Within PET-OMat-S (machine-learned potential), Sc2IrNi3 (R-3m) is found to have a unit cell volume (hexagonal axes) of 259.9 Å³, a number of formula units Z of 3 and a volume per atom of 14.44 Å³. Within HSEsol, Rb2NaBiCl6 (Fm-3m) is found to have a unit cell volume of 1233 Å³ and a number of formula units Z of 4. Within r²SCAN+D3, caesium dihydrogen phosphate (P2_1/m) is found to have a unit cell volume of 226.2 Å³ and a number of atoms in the cell of 16. Within PBEsol, EuCuBi (P63/mmc) is found to have a unit cell volume of 147.0 Å³ and a number of formula units Z of 2. LiMgPtSn (F-43m) was studied in HISS, where its unit cell volume equals 263.9 Å³, its number of formula units Z equals 4 and its volume per atom equals 16.50 Å³. Within PET-OMat-S (machine-learned potential), InGaAlN3 (P3m1) is found to have a unit cell volume of 153.0 Å³ and a number of atoms in the cell of 12. Within r²SCAN+rVV10, BaCo (R-3m) is found to have a unit cell volume (hexagonal axes) of 368.3 Å³ and a number of atoms in the cell of 12. AgAu3In (C2/c) was studied in HSE06, where its unit cell volume equals 365.6 Å³ and its number of atoms in the cell equals 20. Within r²SCAN+rVV10, antiperovskite Ca3SnO is found to have a unit cell volume of 110.5 Å³, a number of atoms in the cell of 5 and a volume per atom of 22.09 Å³. Within PET-OMat-S (machine-learned potential), HgMoIr2 (P4/mmm) is found to have a unit cell volume of 65.16 Å³ and a number of atoms in the cell of 4. Hf5C4O (R-3m) was studied in SevenNet-l3i5 (machine-learned potential), where its unit cell volume (hexagonal axes) equals 376.3 Å³ and its number of atoms in the cell equals 30. Within PBEsol, Ba2HfPtO6 (Fm-3m) is found to have a unit cell volume (40 atoms) of 538.9 Å³. Within r2SCAN, ScMn5 (F-43m) (remark: not the ground state; doubtful) is found to have a unit cell volume of 403.6 Å³ and a number of atoms in the cell of 24. Within optPBE-vdW, gallium(I) chloride (C2/m) is found to have a unit cell volume of 230.6 Å³ and a number of formula units Z of 4. Mg2LaTaO6 (R-3) was studied in AM05, where its unit cell volume (hexagonal axes, 30 atoms) equals 384.3 Å³. HfTaC2 (R-3m) was studied in LDA, where its unit cell volume (hexagonal axes) equals 135.7 Å³ and its number of formula units Z equals 3. Within rVV10, WTe2O8 (P-3m1) is found to have a unit cell volume (11 atoms) of 148.7 Å³. Hf2ZrSnO8 (Amm2) was studied in PBE, where its unit cell volume equals 276.5 Å³ and its number of atoms in the cell equals 24. InScO3 (R32) was studied in PBEsol, where its unit cell volume (hexagonal axes, 30 atoms) equals 366.4 Å³. TbRhIn5 (P4/mmm) was studied in r2SCAN, where its unit cell volume equals 159.6 Å³ and its number of formula units Z equals 1. Within PBEsol, CsK3NaH5 (Cm) is found to have a unit cell volume of 446.0 Å³, a number of formula units Z of 2 and a volume per atom of 22.30 Å³. Within r2SCAN, MgLa2Co2 (C2/m) is found to have a unit cell volume (10 atoms) of 220.1 Å³. artroeite (H2PbAlO2F3) was studied in r2SCAN, where its unit cell volume equals 198.2 Å³, its number of atoms in the cell equals 18 and its volume per atom equals 11.01 Å³. Within r²SCAN+D4, LiSc(TeO3)2 (R3) is found to have a unit cell volume (hexagonal axes, 30 atoms) of 452.7 Å³.